Simulation summary

Q: What does r2SCAN+rVV10 give for rock-salt YbS (Fm-3m)?
A: The conventional cell volume (Z = 4) is 168.6 Å³.

Task: estimate the BEEF-vdW result for P$_2$S$_3$ (P2$_1$/c, No. 14) (remark: doubtful: it relaxed to a cell whose proportions differ from the given one's by over 8%).
Answer: unit cell volume (Z = 4) 527.9 Å³

Task: estimate the MACE-MPA-0 (machine-learned potential) result for ScIn3Ga4O12 (C2/m).
Answer: cell volume (40 atoms) 474.0 Å³

Task: estimate the LAK result for Gd$_5$Zn$_2$As$_3$O$_5$ (P3m1, No. 156).
Answer: volume of the conventional unit cell 271.6 Å³ and number of formula units Z 1

Task: estimate the r2SCAN+U result for Pb2CoWO6 (C2/m).
Answer: conventional cell volume 255.8 Å³ and number of atoms in the cell 20

Task: estimate the GFN1-xTB (tight binding) result for Si$_5$Ge$_3$Sn$_2$ (Imm2, No. 44).
Answer: unit cell volume 489.3 Å³ and number of formula units Z 2

Q: What does r2SCAN give for rock-salt VN (Fm-3m)?
A: The unit cell volume (Z = 4) is 71.36 Å³ and the volume per atom is 8.920 Å³.

Task: estimate the PBEsol result for BaCuMnSe3 (Cmcm).
Answer: conventional cell volume 527.0 Å³, number of atoms in the cell 24 and volume per atom 21.96 Å³

Task: estimate the MACE-MPA-0 (machine-learned potential) result for Cs2IrClBr5 (I4mm).
Answer: cell volume V (18 atoms) 662.6 Å³

Q: What does PBEsol give for HfSnO$_4$ (P2/c, No. 13)?
A: The cell volume (Z = 2) is 165.9 Å³.

Task: estimate the r2SCAN result for TaNbCN (Pm).
Answer: unit-cell volume (8 atoms) 108.9 Å³

Task: estimate the PBEsol result for Cs$_2$Na$_3$(CN$_2$)$_2$(N$_3$) (Cm, No. 8).
Answer: cell volume 450.2 Å³ and number of atoms in the cell 28

Task: estimate the PET-OMat-S (machine-learned potential) result for Ni$_2$AuSn (F$\bar{4}$3m, No. 216).
Answer: unit cell volume (16 atoms) 242.5 Å³

Task: estimate the PBEsol result for HgBr$_3$ (C2, No. 5).
Answer: cell volume (16 atoms) 573.6 Å³

Task: estimate the r2SCAN result for Ba$_2$Pd$_3$Ge (R$\bar{3}$m, No. 166).
Answer: unit cell volume (hexagonal axes, Z = 3) 397.3 Å³ and volume per atom 22.07 Å³

Q: What does LDA give for PdNiGeSi (Pmc2$_1$, No. 26)?
A: The unit cell volume is 108.5 Å³ and the number of atoms in the cell is 8.